Cu2CdGeTe2Se2 in C2
functional: DFT-HSE06
theoretical direct band gap: 0.74 eV
theoretical SOC-corrected band gap: 0.61 eV

La11V4O26 in P-1
functional: r2SCAN+U
elastic stiffness C45: -2.0 GPa
elastic stiffness C46: 1.2 GPa
elastic stiffness C56: -9.6 GPa

Ti2ZnCdMg4 in P4/mmm, 1 + 1 superlattice
functional: DFT-r2SCAN
remark: not the ground state
net spin moment: 0.3 Bohr magnetons per atom

CoBr2 in P-3m1, (10-11) surface, ending in half a plane of Co over Br
functional: r2SCAN+U+rVV10
E_surf: 0.6 J/m2

Ag2SbPS4 in Cm
functional: DFT-r2SCAN
energy above the ground-state hull: 71 meV/atom
cohesive energy per atom: 3.13 eV/atom
D_calc: 4.43 g/cc
formation energy per atom including spin-orbit coupling: -0.190 eV/atom

wolframite-type gallium tantalate, gallium-site silicon
functional: r2SCAN with HSE06 band edges
(1+/0) donor level above the valence band: 4.49 eV
(1+/0) donor level below the conduction band: 0.65 eV

YAgOS in R-3m
functional: DFT-r2SCAN
CBM effective mass: 0.45 mₑ

cubic AgCl(100) with a NaCl-type TbTe(100) overlayer
functional: r2SCAN+rVV10 with HSE06 band edges
remark: this method failed a lab check: a barrier's change between two metals on one substrate; 4f levels left out
n-type SBH: 0.65 eV
p-type SBH: 1.71 eV

Ag3In2Ga2 in C2/m
functional: DFT-r2SCAN
zz component of the In electric-field-gradient tensor in its principal axis system: 9.39 ×10²¹ V/m²
In-site field-gradient asymmetry parameter: 0.09
absolute value of eQV_zz/h at the indium nucleus: 175 MHz
highest In NQR frequency: 29.2 MHz
zz component of the Ga electric-field-gradient tensor in its principal axis system: -5.78 ×10²¹ V/m²
Ga-site field-gradient asymmetry parameter: 0.37

In2TeS4 in P4_2/mcm
functional: DFT-r2SCAN
compression modulus: 37 GPa

KMgCrF6 in P-31c
functional: r2SCAN+U
net spin moment: 0.3 Bohr magnetons per atom

CmOCl in P4/nmm
functional: DFT-r2SCAN
magnitude of the Cm spin magnetic moment with spin-orbit coupling: 6.19 μ_B

TiAgCu4 in F-43m, copper-site gold, 1 in 16
functional: DFT (LDA)
DOS within ~0.4 eV of EF: 0.642 states/eV per atom

diiron phosphide (Fe2P) in P-62m
functional: DFT-r2SCAN
one-dimensional rms displacement of Fe atoms at 0 K: 0.040 Å
one-dimensional rms displacement of P atoms at 0 K: 0.044 Å

Ba2Ag2Au in C2/m
functional: DFT-r2SCAN
free-carrier plasma frequency: 2.68 eV
square root of the mean-square Fermi velocity: 3.73 ×10⁵ m/s
interconnect figure of merit ρλ: 29.2 ×10⁻¹⁶ Ω m²
minimum plasma energy ħω_p: 2.43 eV
highest plasma frequency ωp in any direction: 2.99 eV
electrical resistivity times electron mean free path (ρ·λ) for transport along the best axis: 24.8 ×10⁻¹⁶ Ω m²

ruthenium(VIII) oxide (RuO4) in I-42m, at 6 GPa
functional: HSE06+BSE
energy of the lowest optically active exciton: 2.939 eV

PdTe5 in P2/m, +5.4% shear strain between [100] and [010]
functional: PET-OMAD-S (machine-learned potential)
E_strained − E_unstrained: 10.05 meV/atom
tangential stress: 2.146 GPa

P63/mmc Mg(10-10) on Fm-3m PbSe(100)
functional: r2SCAN+rVV10 with HSE06 band edges
remark: this method failed a lab check: a barrier's change between two metals on one substrate
p-type SBH: 0.829 eV

aluminum thiophosphate (AlPS4) in I222, holes
functional: r2SCAN+SOC
(S²σ/τ)_max at room temperature: 11 ×10¹⁰ W/(m K² s)
(S²σ/τ)_max at T = 600 K: 24 ×10¹⁰ W/(m K² s)
(S²σ/τ)_max at T = 900 K: 30 ×10¹⁰ W/(m K² s)

B2 PdCu in Pm-3m, Ir substituting for Cu, 1 in 16
functional: DFT-PBEsol
ΔE_sub: 1.3 eV

CsRb2Bi2Cl9 in P-3m1
functional: r2SCAN+rVV10
Bi–Cl nearest-neighbor distance: 2.58 Å
Rb–Cl nearest-neighbor distance: 3.60 Å
Cs–Cl nearest-neighbor distance: 3.74 Å

hexagonal Nb3Te4(11-20)/hexagonal Sc2O2S(0001) stack
functional: r2SCAN+rVV10
remark: this method failed a lab check: work of separation
work of separation: 0.46 J/m2

Ag3Zn4 in P6_3/m
functional: DFT-r2SCAN
shear modulus μ: 29.7 GPa
Young's modulus of elasticity: 81.4 GPa
transverse contraction ratio: 0.37
D_calc: 9.04 g/cc
incompressibility K: 104 GPa
AU: 0.20

CaTiSb2 in R-3m
functional: DFT-HSE06
DOS within ~0.4 eV of EF: 0.248 states/eV per atom

Gd3NbO7 in C222_1
functional: DFT-r2SCAN
net spin moment: 0.0 Bohr magnetons per atom

C12H15ClO3 in P-1
functional: r2SCAN+rVV10
elastic stiffness C44: 6.5 GPa
elastic stiffness C55: 18.3 GPa
elastic stiffness C66: 6.3 GPa
elastic stiffness C14: 0.9 GPa
elastic stiffness C15: 8.7 GPa
elastic stiffness C16: 0.5 GPa

FeNi6Pt2 in C2/m
functional: DFT-r2SCAN
N(EF) with SOC: 0.89 per eV per atom
atomisation energy per atom including spin-orbit effects: 4.79 eV/atom

lithium yttrium bromide (Li3YBr6) in C2
functional: r2SCAN+rVV10
⟨q_Bader⟩(Li): 0.91 e
⟨q_Bader⟩(Y): 2.09 e
⟨q_Bader⟩(Br): -0.80 e

manganese(II) dicyanamide (MnC4N6) in P4_2/mnm
functional: DFT-r2SCAN
zz component of the Mn electric-field-gradient tensor in its principal axis system: 5.53 ×10²¹ V/m²
Mn-site field-gradient asymmetry parameter: 0.04
absolute value of eQV_zz/h at the manganese nucleus: 44.1 MHz
highest Mn NQR frequency: 13.2 MHz
zz component of the C electric-field-gradient tensor in its principal axis system: -2.57 ×10²¹ V/m²
C-site field-gradient asymmetry parameter: 0.08

Li2AgCuF6 in P2_1/c
functional: r2SCAN+U
energy above the ground-state hull: 34 meV/atom
D_calc: 4.46 g/cc

In7Te10 in R32
functional: r2SCAN+rVV10
energy above the ground-state hull: 0.0 meV/atom
cohesive energy per atom: 2.99 eV/atom
D_calc: 5.59 g/cc
formation energy per atom including spin-orbit coupling: -0.420 eV/atom

EuFe2Cl8 in P2/c
functional: r2SCAN+U+rVV10
zz component of the Eu electric-field-gradient tensor in its principal axis system: 3.75 ×10²¹ V/m²
Eu-site field-gradient asymmetry parameter: 0.24
absolute value of eQV_zz/h at the europium nucleus: 82.0 MHz
highest Eu NQR frequency: 24.3 MHz
zz component of the Fe electric-field-gradient tensor in its principal axis system: -1.38 ×10²¹ V/m²
Fe-site field-gradient asymmetry parameter: 0.63